HSE06 run on amorphous Al₀.₅N₀.₅, molybdenum incorporated on the aluminum site, mean of the individual site values (remark: this method missed its lab check in oxides; a learned potential made the glass) finished: vertical level above valence band (charge +3 to +2) = 1.08 eV, vertical level below conduction band (charge +3 to +2) = 2.44 eV, vertical level above valence band (charge +2 to +1) = 2.02 eV, vertical level below conduction band (charge +2 to +1) = 1.49 eV, vertical level above valence band (charge +1 to +2) = 0.22 eV, vertical level below conduction band (charge +1 to +2) = 3.29 eV
HSE06 run on amorphous O₀.₆Sc₀.₄, gallium incorporated on the scandium site, mean of the individual site values (remark: this method missed its lab check; a learned potential made the glass) finished: vertical level above valence band (charge +1 to 0) = 2.24 eV, vertical level below conduction band (charge +1 to 0) = 3.24 eV, vertical level above valence band (charge -1 to 0) = 3.22 eV, vertical level below conduction band (charge -1 to 0) = 2.30 eV, vertical level above valence band (charge -2 to -1) = 2.37 eV, vertical level below conduction band (charge -2 to -1) = 3.12 eV
HSE06 run on amorphous O₀.₆₃₆₄Zr₀.₁₈₁₈Al₀.₁₈₁₈, cobalt incorporated on the aluminum site, mean of the individual site values (remark: this method missed its lab check; a learned potential made the glass) finished: vertical level above valence band (charge +1 to 0) = 2.14 eV, vertical level below conduction band (charge +1 to 0) = 3.13 eV, vertical level above valence band (charge 0 to -1) = 3.77 eV, vertical level below conduction band (charge 0 to -1) = 1.50 eV, vertical level above valence band (charge -1 to 0) = 1.13 eV, vertical level below conduction band (charge -1 to 0) = 4.14 eV
HSE06 run on amorphous O₀.₆Al₀.₄, nitrogen in an interstitial position, mean of the individual site values (remark: this method missed its lab check; a learned potential made the glass; often inside a band) finished: vertical level above valence band (charge -2 to -3) = 5.33 eV, vertical level below conduction band (charge -2 to -3) = 0.13 eV
HSE06 run on amorphous O₀.₆₆₆₇Zr₀.₃₃₃₃, gold in an interstitial position, mean of the individual site values (remark: this method missed its lab check; a learned potential made the glass) finished: vertical level above valence band (charge -1 to 0) = 2.04 eV, vertical level below conduction band (charge -1 to 0) = 3.17 eV
HSE06 run on amorphous O₀.₆Ga₀.₄, oxygen self-interstitial, mean of the individual site values (remark: this method missed its lab check; a learned potential made the glass; often inside a band) finished: vertical level above valence band (charge -1 to -2) = 3.97 eV, vertical level below conduction band (charge -1 to -2) = -0.23 eV
HSE06 run on amorphous O₀.₇₁₄₃Ta₀.₂₈₅₇, hydrogen in an interstitial position, mean of the individual site values (remark: this method missed its lab check; a learned potential made the glass) finished: vertical level above valence band (charge -1 to 0) = 0.44 eV, vertical level below conduction band (charge -1 to 0) = 4.44 eV
HSE06 run on amorphous O₀.₆₆₆₇Ge₀.₃₃₃₃, carbon incorporated on the germanium site, mean of the individual site values (remark: this method missed its lab check; a learned potential made the glass; only 1 of 6 sites gave a value) finished: vertical level above valence band (charge -2 to -1) = 2.14 eV, vertical level below conduction band (charge -2 to -1) = 3.01 eV
HSE06 run on amorphous Si3N4, Yb on Si's site, mean over sites (remark: this method missed its lab check in oxides; a learned potential made the glass; only 2 of 6 sites gave a value) finished: vertical level above valence band (charge -1 to 0) = 0.09 eV, vertical level below conduction band (charge -1 to 0) = 4.21 eV
HSE06 run on amorphous O₀.₆La₀.₂Al₀.₂, lead incorporated on the aluminum site, mean of the individual site values (remark: this method missed its lab check; a learned potential made the glass) finished: vertical level above valence band (charge +1 to 0) = 3.95 eV, vertical level below conduction band (charge +1 to 0) = 1.32 eV, vertical level above valence band (charge 0 to +1) = 0.74 eV, vertical level below conduction band (charge 0 to +1) = 4.53 eV, vertical level above valence band (charge 0 to -1) = 3.36 eV, vertical level below conduction band (charge 0 to -1) = 1.91 eV
HSE06 run on amorphous O₀.₆Sr₀.₂Ti₀.₂, sulfur incorporated on the oxygen site, mean of the individual site values (remark: this method missed its lab check; a learned potential made the glass; often inside a band) finished: vertical level above valence band (charge +1 to +2) = -0.15 eV, vertical level below conduction band (charge +1 to +2) = 4.96 eV
HSE06 run on amorphous O₀.₆₂₅Al₀.₂₅Hf₀.₁₂₅, cobalt incorporated on the hafnium site, mean of the individual site values (remark: this method missed its lab check; a learned potential made the glass; only 1 of 6 sites gave a value) finished: vertical level above valence band (charge -1 to 0) = 0.01 eV, vertical level below conduction band (charge -1 to 0) = 5.52 eV, vertical level above valence band (charge -2 to -3) = 6.75 eV, vertical level below conduction band (charge -2 to -3) = -0.77 eV
HSE06 run on amorphous O₀.₇₅W₀.₂₅, molybdenum incorporated on the tungsten site, mean of the individual site values (remark: this method missed its lab check; a learned potential made the glass; only 2 of 6 sites gave a value) finished: vertical level above valence band (charge -2 to -1) = 3.26 eV, vertical level below conduction band (charge -2 to -1) = 0.51 eV
HSE06 run on amorphous O₀.₆Y₀.₄, tungsten incorporated on the yttrium site, mean of the individual site values (remark: this method missed its lab check; a learned potential made the glass; only 2 of 5 sites gave a value) finished: vertical level above valence band (charge +1 to 0) = 4.96 eV, vertical level below conduction band (charge +1 to 0) = 0.16 eV
HSE06 run on amorphous O₀.₅₇₁₄Al₀.₂₈₅₇Mg₀.₁₄₂₉, zirconium incorporated on the aluminum site, mean of the individual site values (remark: this method missed its lab check; a learned potential made the glass; only 1 of 6 sites gave a value) finished: vertical level above valence band (charge 0 to -1) = 5.00 eV, vertical level below conduction band (charge 0 to -1) = 0.14 eV
HSE06 run on amorphous O₀.₆₃₆₄La₀.₁₈₁₈Hf₀.₁₈₁₈, electrons trapped by the film itself, mean of the individual site values (remark: this method missed its lab check; a learned potential made the glass; only 3 of 6 sites gave a value; often inside a band) finished: vertical level above valence band (charge -1 to -2) = 5.59 eV, vertical level below conduction band (charge -1 to -2) = -0.33 eV
HSE06 run on amorphous O₀.₆₆₆₇Si₀.₃₃₃₃, beryllium incorporated on the silicon site, mean of the individual site values (remark: this method missed its lab check; a learned potential made the glass; HSE06 spreads holes too much in silica) finished: vertical level above valence band (charge -1 to 0) = 1.09 eV, vertical level below conduction band (charge -1 to 0) = 6.40 eV, vertical level above valence band (charge -1 to -2) = 5.81 eV, vertical level below conduction band (charge -1 to -2) = 1.68 eV, vertical level above valence band (charge -2 to -1) = 2.71 eV, vertical level below conduction band (charge -2 to -1) = 4.78 eV
HSE06 run on amorphous O₀.₆Zn₀.₂Sn₀.₂, missing oxygen atom, mean of the individual site values (remark: this method missed its lab check; a learned potential made the glass; only 1 of 6 sites gave a value) finished: vertical level above valence band (charge -1 to 0) = 2.26 eV, vertical level below conduction band (charge -1 to 0) = 0.40 eV, vertical level above valence band (charge -1 to -2) = 3.74 eV, vertical level below conduction band (charge -1 to -2) = -1.08 eV
HSE06 run on amorphous O₀.₆₆₆₇Hf₀.₃₃₃₃, iron incorporated on the hafnium site, mean of the individual site values (remark: this method missed its lab check; a learned potential made the glass) finished: vertical level above valence band (charge +1 to 0) = 3.40 eV, vertical level below conduction band (charge +1 to 0) = 2.21 eV, vertical level above valence band (charge 0 to -1) = 2.84 eV, vertical level below conduction band (charge 0 to -1) = 2.78 eV, vertical level above valence band (charge -1 to 0) = 0.16 eV, vertical level below conduction band (charge -1 to 0) = 5.46 eV
HSE06 run on amorphous Nb2O5, interstitial Cu, mean over sites (remark: this method missed its lab check; a learned potential made the glass; often inside a band) finished: vertical level above valence band (charge +2 to +3) = -0.24 eV, vertical level below conduction band (charge +2 to +3) = 4.54 eV
HSE06 run on amorphous TiO2, Cr on Ti's site, mean over sites (remark: this method missed its lab check; a learned potential made the glass) finished: vertical level above valence band (charge +1 to +2) = 0.06 eV, vertical level below conduction band (charge +1 to +2) = 4.18 eV, vertical level above valence band (charge +1 to 0) = 3.03 eV, vertical level below conduction band (charge +1 to 0) = 1.22 eV
HSE06 run on amorphous O₀.₅₇₁₄In₀.₁₄₂₉Ga₀.₁₄₂₉Zn₀.₁₄₂₉, tellurium incorporated on the gallium site, mean of the individual site values (remark: this method missed its lab check; a learned potential made the glass) finished: vertical level above valence band (charge +2 to +1) = 2.32 eV, vertical level below conduction band (charge +2 to +1) = 0.37 eV